compound	space group	case	theory	remark	photon energy at which absorption reaches 1 per μm [eV]
tetragonal LiLuMg18S4Se16	P4/m	-	r2SCAN with independent particles and G0W0's gap, where absorption reaches 1 per μm	by direct transitions alone, 1.12 eV above the indirect gap	4.73
Ba3SiO5	I4/mcm	gap: HSE06, wavelength: 589, thickness: 500	r2SCAN with independent particles and HSE06's gap, where absorption reaches 1 per μm	0.51 eV above the gap	5.55
orthorhombic CuNa4O3	Immm	-	r2SCAN+U with independent particles and r2SCAN+U's gap, where absorption reaches 1 per μm	by direct transitions alone, 0.69 eV above the indirect gap	1.50
chalcopyrite AlCuSe2	-	-	r2SCAN with independent particles and HSE06's gap, where absorption reaches 1 per μm	-	2.43